Formula, Symmetry, System, Method, Remark, Result
Ga₂SbSe₄, P4/nnc, hole trapped by its own lattice distortion, r2SCAN+rVV10, -, self-trapping energy 0.19 eV; height of the level above the top of the valence band 0.57 eV; lattice distortion energy 0.38 eV
SiSe2, P21/c, self-trapped electron, r2SCAN+rVV10, -, self-trapping energy 0.08 eV; energy level below the conduction band minimum 0.90 eV; lattice distortion energy 0.82 eV
Cd₂OSe, I4̄2d, self-localized electron, r²SCAN, no self-trapped carrier was found, self-trapping energy 0.00 eV
YScO3, Ibca, self-trapped hole, r²SCAN, -, self-trapping energy 0.61 eV; height of the level above the top of the valence band 1.72 eV; lattice distortion energy 1.11 eV
hexagonal diamond Si, -, hole trapped by its own lattice distortion, r²SCAN, no self-trapped carrier was found, self-trapping energy 0.00 eV
ordered Mg₀.₇₅Zn₀.₂₅O, Cm, self-localized electron, r²SCAN, no self-trapped carrier was found, self-trapping energy 0.00 eV
Al₃As₅Ba₃, R3̄c, hole trapped by its own lattice distortion, r2SCAN+rVV10, -, self-trapping energy 0.04 eV; height of the level above the top of the valence band 0.38 eV; lattice distortion energy 0.34 eV
In4Sn3O12, P1, self-trapped hole, r²SCAN, -, self-trapping energy 0.64 eV; height of the level above the top of the valence band 1.59 eV; lattice distortion energy 0.95 eV
diopside (CaMgSi2O6), C2/c, self-trapped hole, r²SCAN, -, self-trapping energy 0.91 eV; height of the level above the top of the valence band 2.25 eV; lattice distortion energy 1.34 eV; hopping activation energy Ea 0.24 eV
WSb2O6, P-1, self-trapped electron, r²SCAN, no self-trapped carrier was found, self-trapping energy 0.00 eV
double perovskite Ba₂DyO₆Sb, -, hole trapped by its own lattice distortion, r²SCAN, -, self-trapping energy 0.37 eV; height of the level above the top of the valence band 1.51 eV; lattice distortion energy 1.14 eV
MoN₂, P6₃/mmc, hole trapped by its own lattice distortion, r²SCAN, no self-trapped carrier was found, self-trapping energy 0.00 eV
K2Cd(SeO3)2, R-3m, self-trapped hole, r²SCAN, -, self-trapping energy 0.87 eV; height of the level above the top of the valence band 2.14 eV; lattice distortion energy 1.27 eV; hopping activation energy Ea 0.40 eV